{"compound": "Ga2Mg2O3", "space_group": "#10", "method": "r²SCAN", "total spin moment [μB/formula unit]": 0.00}
{"compound": "BaOSiSr2", "space_group": "#74", "method": "r²SCAN", "total spin moment [μB/formula unit]": 0.00}
{"compound": "Mn2O4Sb", "space_group": "#2", "method": "r²SCAN", "remark": "another spin order may be lower", "total spin moment [μB/formula unit]": 5.00}
{"compound": "Au2CoNb", "space_group": "#123", "method": "LDA", "remark": "another spin order may be lower", "total spin moment [μB/formula unit]": 1.18}
{"compound": "V3Mn5Co3Zn", "space_group": "P3m1", "method": "GGA-PBEsol", "remark": "another spin order may be lower", "total spin moment [μB/formula unit]": 1.01}
{"compound": "Cu2GeHgSe3Te", "space_group": "#8", "method": "HSE06", "total spin moment [μB/formula unit]": 0.00}
{"compound": "Cr5Al", "space_group": "Cmmm", "method": "r²SCAN", "total spin moment [μB/formula unit]": 2.99}
{"compound": "Be2O3Ra", "space_group": "#189", "method": "r²SCAN", "total spin moment [μB/formula unit]": 0.00}
{"compound": "magnesium arsenate", "space_group": "#166", "method": "r²SCAN", "total spin moment [μB/formula unit]": 0.00}
{"compound": "BeCu4S7Si2", "space_group": "#9", "method": "HSE06", "total spin moment [μB/formula unit]": 0.00}
{"compound": "RuMoBr6", "space_group": "Pmm2", "method": "r2SCAN+U+rVV10", "total spin moment [μB/formula unit]": 0.00}
{"compound": "AlGaN4P2", "space_group": "#1", "method": "HSE06", "total spin moment [μB/formula unit]": 0.00}
{"compound": "Cr5NiS8", "space_group": "#2", "method": "r²SCAN", "total spin moment [μB/formula unit]": 14.0}
{"compound": "Sr3Ge2B6O16", "space_group": "P-1", "method": "r²SCAN", "total spin moment [μB/formula unit]": 0.00}
{"compound": "Co2RhTi3", "space_group": "#123", "method": "PBEsol+SOC", "total spin moment [μB/formula unit]": 1.16}
{"compound": "Mn2CoGa", "space_group": "P4mm", "method": "GGA-PBEsol", "remark": "doubtful; another spin order may be lower", "total spin moment [μB/formula unit]": 2.18}
{"compound": "Cd2Cu4MgMn", "space_group": "#123", "method": "vdW-DF2", "total spin moment [μB/formula unit]": 0.00}
{"compound": "Co3NbNi3Ta", "space_group": "#38", "method": "GGA-PBEsol", "remark": "another spin order may be lower", "total spin moment [μB/formula unit]": 0.57}
{"compound": "Cs3KCu2F9", "space_group": "P-3m1", "method": "r²SCAN", "total spin moment [μB/formula unit]": 0.00}
{"compound": "F8PuRbSn2", "space_group": "#10", "method": "r2SCAN+rVV10", "total spin moment [μB/formula unit]": 5.00}
{"compound": "zirconium phosphite", "space_group": "#147", "method": "r2SCAN+rVV10", "total spin moment [μB/formula unit]": 0.00}
{"compound": "Ti6CoCuRh4", "space_group": "I4/mmm", "method": "GGA-PBEsol", "remark": "doubtful; another spin order may be lower", "total spin moment [μB/formula unit]": 1.02}
{"compound": "tribarium tungstate", "space_group": "#225", "method": "r²SCAN", "total spin moment [μB/formula unit]": 0.00}
{"compound": "rubidium lead trichloride", "space_group": "#127", "method": "r2SCAN+rVV10", "total spin moment [μB/formula unit]": 0.00}
{"compound": "Rb2Cd(SeO3)2", "space_group": "R-3m", "method": "HSE06", "total spin moment [μB/formula unit]": 0.00}
{"compound": "Li2PbYb", "space_group": "#225", "method": "r2SCAN+rVV10", "total spin moment [μB/formula unit]": 0.00}
{"compound": "CrMn3W2", "space_group": "#166", "method": "r²SCAN", "total spin moment [μB/formula unit]": 5.00}
{"compound": "Mg2RhSn", "space_group": "#194", "method": "r²SCAN", "total spin moment [μB/formula unit]": 0.00}
{"compound": "Ti2TaW2C5", "space_group": "R-3m", "method": "r²SCAN", "total spin moment [μB/formula unit]": 0.00}
{"compound": "CaCN2", "space_group": "R-3m", "method": "HSE06", "total spin moment [μB/formula unit]": 0.00}
{"compound": "CoCuGe2Mn2", "space_group": "#187", "method": "GGA-PBE", "remark": "another spin order may be lower", "total spin moment [μB/formula unit]": 5.63}
{"compound": "AlCo2Cu", "space_group": "#123", "method": "GGA-PBEsol", "remark": "another spin order may be lower", "total spin moment [μB/formula unit]": 1.89}